DFT results

Calculations on interstitial He in Hf10C9 (space group P-1) with DFT (r2SCAN) yield a single-atom helium binding energy in the host of -2.74 eV, a volume change on inserting one He atom of 3.5 Å3 and a ΔM$_{tot}$ of the cell on adding one He atom of 0.00 Bohr magnetons.

With DFT (r2SCAN), we obtain for interstitial helium in orthorhombic Zr$_{3}$N$_{4}$ a single-atom helium binding energy in the host of -1.62 eV, a volume change on inserting one He atom of 3.0 Å3 and a ΔM$_{tot}$ of the cell on adding one He atom of 0.00 Bohr magnetons.